Simulation summary

[r2SCAN + SOC] tetragonal SrSbSe2F (#129), electrons as charge carriers (remark: The undoped crystal's own electrons and holes change the coefficient by 10 μV/K or more up to 10¹⁹ per cm³ at 300 K, up to 10²⁰ at 600 K and up to 10²⁰ at 900 K, and the second set's often at heavier doping and lower temperature too. Those values, of which some even have their sign reversed, hang on the gap, and on giving electrons and holes the same relaxation time. r2SCAN usually makes a gap too narrow. HSE06 gives these bands a gap of 0.06 eV): Seebeck coefficient α for a doping density of 1e+18/cm³ at 900 K = -36 uV/K, Seebeck coefficient α for a doping density of 1e+19/cm³ at 900 K = -54 uV/K, Seebeck coefficient α for a doping density of 1e+20/cm³ at 900 K = -168 uV/K, Seebeck coefficient α for a doping density of 1e+21/cm³ at 900 K = -126 uV/K
[r²SCAN] hexagonal Y8Te (#189): K0 = 44 GPa
[r2SCAN+rVV10] C12H14N4O8P2 (P-1): convex hull distance ΔE_hull = 218 meV/atom, cohesive energy (E_coh) = 4.95 eV/atom, mass density = 1.68 g/cm3
[r2SCAN+rVV10] melt-quenched amorphous Hf–Y–Al–Ti–O (17.3 at.% Hf, 12.6 at.% Y, 4 at.% Al, 2.2 at.% Ti and 63.9 at.% O) (remark: a learned potential made the glass): Cahill–Pohl κ_min at 300 K = 0.96 W/mK, Cahill-Pohl minimum thermal conductivity at high temperature = 1.1 W/mK, longitudinal wave velocity = 5.24 km s⁻¹, shear-wave velocity VS = 2.66 km s⁻¹
[r²SCAN] tetragonal Fe5GeB2 (#140): magnitude of e²qQ/h at the B site = 0.230 MHz, highest pure quadrupole resonance frequency of boron = 0.121 MHz
[r²SCAN] La3Cu4In2 (C2/m): atomic volume = 22.9 Å3/atom
[r2SCAN+U shifted to the HSE06 gap] CaYMo2O8 (I-4): long-wavelength refractive index = 2.22, optical permittivity ε_opt = 4.93, refractive index at a wavelength of 589 nm = 2.11, optical anisotropy Δn in the long-wavelength limit = 0.064, double refraction for 589 nm light = 0.199, energy at which direct absorption first reaches 1 per micrometre = 1.62 eV
[r2SCAN with HSE06 band edges] orthorhombic HfO2 (#29), Zr dopant on a Hf site (remark: further charges may be stable): zero-phonon transition energy for hole capture by the q = -4 defect = 5.42 eV, relaxation energy for hole capture in charge state -4 = 0.82 eV, ⟨ħω⟩ (h⁺ capture, initial q = -4) = 49 meV, lower limit on the Huang–Rhys factor for hole capture by a center of charge -4 = 16.6, classical barrier ΔEb for non-radiative hole capture in the -4 charge state = 6.46 eV, PL band maximum ħω_max for radiative capture of a VBM hole in charge state -4 = 4.60 eV
[DD-RSH-CAM] trigonal Ba3Sb2 (#164): calculated electronic band gap = 0.79 eV
[r²SCAN] Ba2BiSbO6 (R-3): heat of formation = -2.24 eV/atom
[r2SCAN+D3(BJ)] TiSe3 (P21/m): calculated direct gap Eg,dir = 0.254 eV
[Stillinger-Weber (force field)] HgZn3Se4 (R3m): lowest zone-center optical phonon frequency (negative if imaginary) = 39.04 1/cm
[HSE06] tetragonal Li10SiP2S12 (#105): calculated direct gap Eg,dir = 3.629 eV, hole effective mass mh* harmonically averaged over directions = 2.572 m₀
[r²SCAN] orthorhombic La4AgAuN (#63): bare intraband plasma frequency ħω_p = 2.74 eV, smallest principal Drude plasma energy ħω_p = 1.59 eV, energy of the lowest-lying plasmon = 11.02 eV, Q_LSP (−ε′/ε″) at 633 nm = 0.17, solar absorptance at zero transmittance = 47 %, visible light transmittance of a 10 nm film = 35 %
[r²SCAN] Rb2Zn3O4 (C2/c): convex hull distance ΔE_hull = 0.0 meV/atom, cohesive energy (E_coh) = 3.48 eV/atom, mass density = 5.15 g/cm3
[r²SCAN] Cu4AgIn (C2/m), on the lattice of Au4AgIn: lowest zone-center optical phonon frequency (negative if imaginary) = -47.48 1/cm